Simulation summary

With r2SCAN, we obtain for LuZn2In [Fm-3m] a conventional cell volume of 304.7 Å³ and a number of formula units Z of 4.
Calculations on BaTiO3 (barium metatitanate) [Amm2, #38] with SevenNet-0+D3(BJ) (machine-learned potential) yield a conventional cell volume (10 atoms) of 131.3 Å³.
Calculations on the Ti-Ni compound TiNi3 [Fmmm, #69] with HISS+SOC yield a conventional cell volume of 180.1 Å³, a number of formula units Z of 4 and a volume per atom of 11.25 Å³.
Calculations on Ba3GaO5 (barium gallium oxide) [I4/mcm, #140] with r2SCAN yield a conventional cell volume (Z = 4) of 620.3 Å³.
Calculations on Ti3GaB4 [Pmmm] with r2SCAN yield a conventional cell volume of 81.28 Å³, a number of formula units Z of 1 and a volume per atom of 10.16 Å³.
With r2SCAN+D3(BJ), we obtain for Hf2TiS3Se3 [Cm, #8] a conventional cell volume (Z = 2) of 408.0 Å³.
With r2SCAN, we obtain for NiNb4Se8 (nickel niobium selenide) [P6_3/mmc, #194] a conventional cell volume of 530.4 Å³ and a number of formula units Z of 2.
Calculations on PbSi2CGe2 [P3m1, #156] with PBE yield a conventional cell volume (6 atoms) of 113.9 Å³.
Calculations on the Li-Cu-Al compound LiCu2Al [Fm-3m, #225] with PBEsol yield a conventional cell volume (Z = 4) of 194.9 Å³ and a volume per atom of 12.18 Å³.
Calculations on Rb3Au3Bi2 [R-3m] with r2SCAN+rVV10 yield a conventional cell volume (hexagonal axes, 24 atoms) of 793.0 Å³ and a volume per atom of 33.04 Å³.
With r2SCAN+rVV10, we obtain for RbAg2Sc3Te6 [C2/m] a conventional cell volume (24 atoms) of 739.2 Å³ and a volume per atom of 30.80 Å³.
Calculations on the Rh-Ni compound Rh4Ni [I4/m, #87] with r2SCAN yield a conventional cell volume (10 atoms) of 131.4 Å³.
Calculations on Ta2CSeTe [P3m1, #156] with rev-vdW-DF2 yield a conventional cell volume (Z = 1) of 91.76 Å³.
Calculations on the W-Mo compound WMo2 [Fmmm, #69] with vdW-DF-cx yield a conventional cell volume (Z = 4) of 187.7 Å³.
Calculations on Al4GaP4Sb [Cm, #8] with PET-MAD-S 1.6 (machine-learned potential) yield a conventional cell volume of 440.3 Å³ and a number of formula units Z of 2.
With HSE06, we obtain for Cs2GaF5 [P4/mmm] a conventional cell volume of 177.2 Å³, a number of formula units Z of 1 and a volume per atom of 22.15 Å³.
With AM05, we obtain for R-diniobium pentoxide a conventional cell volume of 195.7 Å³ and a number of atoms in the cell of 14.
With r2SCAN, we obtain for AlNbO3 (aluminum niobium oxide) [C2/m, #12] a conventional cell volume (Z = 4) of 221.6 Å³.
With PBEsol+D3, we obtain for CdTe (cadmium(II) telluride) [R-3m, #166] a conventional cell volume (hexagonal axes) of 358.6 Å³, a number of formula units Z of 6 and a volume per atom of 29.88 Å³.
With PBEsol, we obtain for Ba2In2O5 (barium indium oxide) [Ima2, #46] a conventional cell volume (36 atoms) of 607.1 Å³.
Calculations on CoSi2 (cobalt disilicide) [Cmce, #64] with GFN1-xTB (tight binding) yield a conventional cell volume (Z = 8) of 320.2 Å³.
Calculations on the Zr-Co-Ga compound Zr2Co2Ga [P4/mbm, #127] with r2SCAN yield a conventional cell volume (Z = 2) of 162.6 Å³.
With HSE06, we obtain for TlDyO2 [R-3m] a conventional cell volume (hexagonal axes, 12 atoms) of 203.2 Å³.
With PET-OMat-S (machine-learned potential), we obtain for Fe2Pb [P63/mmc] a conventional cell volume (Z = 2) of 97.87 Å³.